Crystal	Symmetry	Theory	Result
antifluorite Mg2Sn	-	r²SCAN	unit cell volume 307.7 Å³; number of atoms in the cell 12; volume per atom 25.64 Å³
B2 NiAl	Pm-3m	GGA-PBEsol	unit cell volume 23.47 Å³; number of formula units Z 1
SnGe6C	P3m1, No. 156	LDA	unit cell volume 167.6 Å³; number of formula units Z 1; volume per atom 20.95 Å³
In4Al2N5As	P3m1, No. 156	r²SCAN+SOC	unit cell volume 187.9 Å³; number of formula units Z 1